compound	symmetry	functional	E_MAE [meV per magnetic atom]	spin-only saturation magnetization μ₀M_s [T]
Co1 Fe2 Ga1 N1	P4/mmm	r2SCAN with spin–orbit coupling	-0.067	1.17